DFT results

Compound & Space group & System & Theory & Result \\
\hline
bixbyite In₂O₃ & - & complex of a titanium-on-indium substitution and a germanium-on-indium substitution & HSE06 hybrid DFT & net spin moment (charge +2) 0 μB \\
HfSiO4 & I41/amd & Al on Si's site next to a vacancy of O & HSE06 hybrid DFT & net spin moment (charge +2) 1 μB; net spin moment (charge +1) 0 μB; net spin moment (charge 0) 1 μB; net spin moment (charge -1) 0 μB; net spin moment (charge -2) 1 μB \\